Simulation summary

We ran r2SCAN + SOC on beta-BaCu2S2 (remark: The undoped crystal's own electrons and holes change the coefficient by 10 μV/K or more up to 10¹⁸ per cm³ at 600 K and up to 10¹⁹ at 900 K, and the second set's often at heavier doping and lower temperature too. Those values, of which some even have their sign reversed, hang on the gap, and on giving electrons and holes the same relaxation time. r2SCAN usually makes a gap too narrow. HSE06 gives these bands a gap of 1.45 eV) and found that its a-axis electrical conductivity per relaxation time σ/τ of the undoped material at 600 K is 0.014 ×10¹⁸ per Ω m s, its a-axis electrical conductivity per relaxation time σ/τ of the undoped material at 900 K is 0.27 ×10¹⁸ per Ω m s, its intrinsic electrical conductivity in the c direction divided by the relaxation time at 600 K is 0.0016 ×10¹⁸ per Ω m s and its intrinsic electrical conductivity in the c direction divided by the relaxation time at 900 K is 0.028 ×10¹⁸ per Ω m s.
We ran HSE06 + SOC on InS [R3m] and found that its intrinsic electrical conductivity divided by the relaxation time at 900 K is 0.00015 ×10¹⁸ per Ω m s.
When B4Co4Lu [P42/nmc] is calculated with DFT (r2SCAN), the shortest B–B distance is 1.75 angstrom, the minimum Co–B interatomic distance is 2.03 angstrom and the minimum Lu–Co interatomic distance is 2.79 angstrom.
When Al5N2P3 [Imm2] is calculated with MS2 (remark: doubtful: it includes the strain energy of another functional's geometry), the E_form is -0.9 eV/atom.
When Al2Ga8Mg [P-1] is calculated with DFT (r2SCAN), the shortest Ga–Ga distance is 2.76 angstrom, the minimum Ga–Al interatomic distance is 2.78 angstrom and the minimum Mg–Ga interatomic distance is 2.87 angstrom.
When Cu3F10Fr2Ni [P-1] is calculated with r2SCAN+U, the magnetic moment per atom is 0.1 Bohr magnetons per atom.
When BiPt2O4 [I41/a] is calculated with DFT (r2SCAN), the optical dielectric constant (real part, 633 nm) is 4.4 and the imaginary dielectric function ε_2(633 nm) is 3.9.
When CuMn2Te4 [Fd-3m] is calculated with r2SCAN+rVV10 (remark: metallic, and in good metals electrons carry most of the heat), the Pugh's ductility index (B/G) is 3.09, the longitudinal sound velocity is 3.60 km s⁻¹, the transverse speed of sound is 1.71 km s⁻¹, the Debye velocity is 1.93 km s⁻¹, the Debye temperature T_D is 195 K and the minimum lattice contribution to the thermal conductivity is 0.45 W/mK.